Formula	Space group	Theory	Result
silver aluminum telluride	P-4m2, #115	PET-OMAD-S (machine-learned potential)	unit cell volume 120.2 Å³; number of atoms in the cell 4; volume per atom 30.05 Å³
wurtzite cadmium selenide	P63mc, #186	DFT-PBEsol	unit cell volume (Z = 2) 112.5 Å³; volume per atom 28.13 Å³
BaCuSn3	I4mm, #107	DFT-HSE06	unit cell volume 270.2 Å³; number of atoms in the cell 10
LaPdCuGa	R3m, #160	MACE-MPA-0 (machine-learned potential)	unit cell volume (hexagonal axes, 12 atoms) 247.4 Å³; volume per atom 20.61 Å³
KN3	Pa-3	r2SCAN+rVV10	unit cell volume (Z = 4) 298.4 Å³; volume per atom 18.65 Å³
CuCrAs2S6	C2/c, #15	r2SCAN+rVV10	unit cell volume 805.2 Å³; number of formula units Z 4
ZnAl2P4	Pna21	DFT-r2SCAN	unit cell volume (28 atoms) 568.1 Å³
Sr2Pt2Si5Ge	Amm2, #38	SevenNet-l3i5 (machine-learned potential)	unit cell volume 385.4 Å³; number of atoms in the cell 20
Hf2Au	I4/mmm, #139	DFT-PBE	unit cell volume 123.9 Å³; number of formula units Z 2; volume per atom 20.65 Å³
Cs2PbSn2S4	C2/m, #12	r2SCAN+rVV10	unit cell volume (Z = 2) 560.7 Å³; volume per atom 31.15 Å³
K2CoMnO4	C2221, #20	DFT-r2SCAN	unit cell volume (Z = 4) 498.9 Å³; volume per atom 15.59 Å³
MgMo5S8	F-43m, #216	MACE-MPA-0 (machine-learned potential)	unit cell volume 1010 Å³; number of atoms in the cell 56
C15 LaOs2	Fd-3m, #227	DFT-r2SCAN	unit cell volume (24 atoms) 460.9 Å³; volume per atom 19.20 Å³
B2 RhMn	-	AM05	unit cell volume (Z = 1) 26.46 Å³
LaIrPdGa2	P4/nmm, #129	r2SCAN+SOC	unit cell volume (10 atoms) 192.6 Å³
PdHgP4	Pc	PW91	unit cell volume (Z = 2) 228.6 Å³
Mn2Fe5Pd3	P2/m, #10	MACE-MPA-0 (machine-learned potential)	unit cell volume 130.8 Å³; number of atoms in the cell 10; volume per atom 13.08 Å³
TaTi2NbSi8	Amm2, #38	DFT-PBE	unit cell volume 353.9 Å³; number of formula units Z 2; volume per atom 14.75 Å³
Sr2ScSn2	P4/mbm, #127	DFT-r2SCAN	unit cell volume (10 atoms) 323.1 Å³; volume per atom 32.31 Å³
YV5Co3	P-3m1	DFT-r2SCAN	unit cell volume (Z = 8) 996.5 Å³
tetragonal CsPb2Br5	-	MS2	unit cell volume (32 atoms) 1120 Å³
Ta3Sb2	R-3m, #166	OFR2	unit cell volume (hexagonal axes, Z = 6) 626.1 Å³
Pu2NCl3	Iba2	r2SCAN+U	unit cell volume (24 atoms) 565.9 Å³
Pb3Cr2Ge4O14	P1, #1	PBE+U	unit cell volume (Z = 1) 331.7 Å³; volume per atom 14.42 Å³
TiCoAl5	P4/mmm, #123	PET-OMat-S (machine-learned potential)	unit cell volume (7 atoms) 107.7 Å³
FeCuS3	R-3, #148	DFT-PBEsol	unit cell volume (hexagonal axes, 30 atoms) 441.8 Å³
K2FeVO5	P21, #4	r2SCAN+U	unit cell volume 329.8 Å³; number of formula units Z 2; volume per atom 18.32 Å³
niobium gallium carbide MAX phase	-	DFT-r2SCAN	unit cell volume 115.6 Å³; number of formula units Z 2
Cs3RbCu2P2	Pm, #6	DFT-HSE06	unit cell volume 261.6 Å³; number of formula units Z 1
rutile VO2	P42/mnm	WC	unit cell volume 58.13 Å³; number of atoms in the cell 6
In2PAs	P-4m2, #115	DFT-PBEsol	unit cell volume (4 atoms) 107.1 Å³
Sr3PbSe4	P4/mmm	DFT (LDA)	unit cell volume (8 atoms) 228.1 Å³